compound & symmetry & method & electron effective mass [mₑ] \\
\hline
InAlN2 & P3m1, #156 & DFT (LDA) & 0.17 \\